Simulation summary

When TiPdPb (space group F-43m, No. 216) is calculated with G0W0 from r2SCAN (with r2SCAN's spin-orbit coupling added), the calculated least direct gap by G0W0 with spin-orbit coupling is 1.19 eV.